First-principles data

La4GeBiN (Cmcm) by r2SCAN+rVV10 => bulk resistivity times mean free path along the axis where the product is largest 61.8 ×10⁻¹⁶ Ω m², spin polarization of the current 5 %
Au3InBi (P21/m, #11) by DFT-r2SCAN => bulk resistivity times mean free path along the axis where the product is largest 15.6 ×10⁻¹⁶ Ω m²